Within r²SCAN, AlB8Hf2Ta (space group P6/mmm, hexagonal) is found to have an unscreened Drude plasma energy of 4.73 eV, a lowest bare plasma energy over all polarisations of 4.21 eV, a position of the lowest plasmon resonance of 22.85 eV, a solar absorptance of an opaque sample of 43 %, a T_vis of a 10 nm film of 20 % and a width of the photon-energy range with hyperbolic dispersion of 0.00 eV. Within r²SCAN, InP2Pd7Te2 (space group I4/mmm, tetragonal) is found to have a computed band gap of 0.00 eV.